an estimate of the branch point (r²SCAN) run on ordered Hg0.25Cd0.5Zn0.25S (Pmn2_1) finished: charge neutrality level (CNL) measured from the top of the valence band = 1.29 eV
an estimate of the branch point (r²SCAN) run on Mg3Se2S (Cc) finished: charge neutrality level (CNL) measured from the top of the valence band = 2.24 eV
an estimate of the branch point (r²SCAN) run on ordered ZnTe0.125Se0.875 (P-4m2) finished: charge neutrality level (CNL) measured from the top of the valence band = 1.13 eV